Mg2CdHgTe4 [I-4], +3% biaxial strain in the (001) plane, other dimensions held / GGA-PBEsol / computed min. direct gap 0.859 eV
CdSnWO6 [P42nm], (100) surface, 9.7 Å film / HSE / computed min. direct gap 3.888 eV
trigonal Zn5HgS2Te4 [P3m1] / HSE / computed min. direct gap 0.635 eV / hole effective mass (harmonic mean over directions) 0.286 m₀
monoclinic La7YO12 [Pm] / HSE / computed min. direct gap 4.079 eV / median optical excitation energy 9.760 eV
orthorhombic La2SeO5 [Aem2], P = 4 GPa / TPSSh / computed min. direct gap 4.276 eV
rhombohedral In3Ga2As2Sb3 (11-20) surface [R3m], 6.6 Å thick film / r²SCAN / computed min. direct gap 0.760 eV
monoclinic Cs2MoO2S2 [C2/c], -2.4% (001) biaxial strain / HSE / computed min. direct gap 3.301 eV
monoclinic Al4N3P [Pm] / DFT-LDA / computed min. direct gap 0.558 eV
orthorhombic CH3SiNO [Pnma], P = 4 GPa / GW (G0W0@HSE06) / computed min. direct gap 8.916 eV
rhombohedral InAlN2 [R3m], +1.5% (10-10) biaxial strain / GW (G0W0@PBE) / computed min. direct gap 1.501 eV; vs experiment: Al0.5In0.5N (alloy, wurtzite, P63mc): optical gap = 2.56 eV (film, sputtered on sapphire, degenerate n-type 10^20-10^21 cm-3, Burstein-Moss shifted)